Computed values

[r2SCAN meta-GGA] ZrAg2 (1 0 1) surface [#139], top layer Zr, then Ag: work function = 3.50 eV